Calculated properties

Task: estimate the r²SCAN result for La3Ru2Au (P4/mmm).
Answer: plasma frequency 3.51 eV, rms Fermi velocity 5.80 ×10⁵ m/s, resistivity times mean free path 24.1 ×10⁻¹⁶ Ω m², lowest plasma frequency 3.46 eV, highest plasma frequency 3.61 eV and resistivity times mean free path along best axis 22.3 ×10⁻¹⁶ Ω m²

Q: What does r²SCAN give for tetragonal GaPt₃Sr₂Ge₄ (P4̄m2)?
A: The states at the Fermi level is 0.37 per eV per atom.

Q: What does r²SCAN give for monoclinic SnSc₆Sb₂Se₃ (C2/m)?
A: The unscreened plasma energy of free electrons is 3.75 eV, the least unscreened plasma energy over polarisations is 3.63 eV, the lowest plasmon is 16.44 eV, the sunlight absorbed by an opaque piece is 57 %, the daylight through a 10 nm film is 37 % and the width of hyperbolic range is 0.00 eV.

Q: What does r2SCAN+U give for monoclinic W₂CrAlO₈ (P2/c) (300 K)?
A: The lattice thermal conductivity within one 100 nm grain (a) is 6.9 W/(m K), the lattice thermal conductivity within one 100 nm grain (b) is 5.5 W/(m K) and the lattice thermal conductivity within one 100 nm grain (c) is 5.8 W/(m K).